{"formula": "Pb3MgHg2Te6", "sg": "Cmmm", "case": "at 4 GPa", "xc": "r2SCAN", "longest distance from Te to its first shell of neighbours [Å]": 3.167, "change in volume [%]": -7.346}
{"formula": "tetragonal RuWV₆", "sg": "P4/mmm", "xc": "r2SCAN", "formation energy [eV/atom]": -0.20}
{"formula": "BaInTeO6", "sg": "P312", "xc": "r2SCAN", "magnetisation [T]": 0.079, "spin polarisation at Fermi level [%]": -100}
{"formula": "orthorhombic Y₄GeO₈(100) slab", "sg": "Pnma", "case": "terminated by 2 O, with Y and Ge beneath", "xc": "r2SCAN", "tensile surface stress averaged over directions [N/m]": -0.6}